Computed values

Task: estimate the r²SCAN result for orthorhombic Pt2MnCa2 (Immm).
Answer: formation energy -0.9 eV per atom

Task: estimate the r²SCAN+rVV10 result for monoclinic SnGaBa2P (P21/m).
Answer: formation energy -0.9 eV per atom